{"compound": "trigonal C₄Ti₃W₃", "space_group": "P3m1, #156", "method": "r2SCAN", "unit cell volume [Å³]": 122.3, "number of atoms in the cell": 10, "volume per atom [Å³]": 12.23}